Computed values

Crystal  Method  Remark  Result
PtSn/3C-SiC (001) contact  r2SCAN with HSE06 band edges  this method failed its lab check  electron barrier 0.63 eV; hole barrier 1.59 eV
hexagonal tungsten carbide (10-10) on top of tetragonal germanium dioxide (100)  r2SCAN+rVV10 with HSE06 band edges  this method failed a lab check: a barrier's change between two metals on one substrate  electron barrier 1.46 eV; hole barrier 2.29 eV
a-AlDyO3/gallium nitride  r2SCAN with hybrid band edges  a learned potential made the glass; this method failed a lab check: barrier for electrons; 4f levels left out  electron barrier 1.725 eV
Os(0001) on KCl(001) (rock salt structure)  r2SCAN+rVV10 with HSE06 band edges  -  electron barrier 3.52 eV
ScGa/gallium arsenide (001) contact  r2SCAN with HSE06 band edges  this method failed its lab check  electron barrier 0.37 eV; hole barrier 0.85 eV
Nb(110) on ZrO2(210) (polar orthorhombic hafnia structure)  r2SCAN+rVV10 with HSE06 band edges  -  electron barrier 1.27 eV
cubic scandium trialuminide (100) on top of indium monoselenide (0001) [P6_3/mmc]  r2SCAN+rVV10 with HSE06 band edges  this method failed a lab check: a barrier's change between two metals on one substrate  electron barrier 0.32 eV; hole barrier 0.80 eV
hexagonal Sc5Ge3 (10-10) on top of orthorhombic AlInN2 (100) [wurtzite (11-20)]  r2SCAN+rVV10 with HSE06 band edges  this method failed a lab check: a barrier's change between two metals on one substrate  electron barrier 0.44 eV; hole barrier 2.08 eV
lithium/CdZnTe2 (001) contact  r2SCAN with HSE06 band edges  this method failed a lab check: a barrier's change between two contacts on one III–V crystal; this method failed a lab check: a barrier's change between two nitrides or other such compounds on Si or Ge  electron barrier -0.43 eV; hole barrier 1.91 eV
monolayer MoTe2 on W(100)  r2SCAN+rVV10 with HSE06 band edges  the sheet didn't stay whole; this method failed a lab check: a barrier's change between two contacts, against spectra  electron barrier 0.708 eV; hole barrier 0.668 eV
cubic iron (100) on top of orthorhombic barium titanate (100)  r2SCAN+rVV10 with HSE06 band edges  this method failed a lab check: a barrier's change between two metals on one substrate  electron barrier 0.98 eV; hole barrier 2.54 eV
rock-salt protactinium nitride (100) on top of rhombohedral aluminum fluoride (01-12)  r2SCAN+rVV10 with HSE06 band edges  this method failed a lab check: a barrier's change between two metals on one substrate  electron barrier 1.87 eV; hole barrier 8.87 eV
NbRh/InGaP2 (001) contact  r2SCAN with HSE06 band edges  this method failed its lab check  electron barrier 0.83 eV; hole barrier 0.90 eV
I41/amd Sn(100) on P-4m2 InGaAs2(100) [zincblende (110)]  r2SCAN+rVV10 with HSE06 band edges  this method failed a lab check: a barrier's change between two metals on one substrate  electron barrier 0.11 eV; hole barrier 0.45 eV
P6/mmm NbAu2(10-10) on Fm-3m RbCl(100)  r2SCAN+rVV10 with HSE06 band edges  this method failed a lab check: a barrier's change between two metals on one substrate  electron barrier 0.60 eV; hole barrier 5.69 eV
hexagonal tungsten carbide (10-10) on top of zinc-blende aluminum antimonide (100), lattice match 2  r2SCAN+rVV10 with HSE06 band edges  this method failed a lab check: a barrier's change between two metals on one substrate  electron barrier 1.17 eV; hole barrier 0.389 eV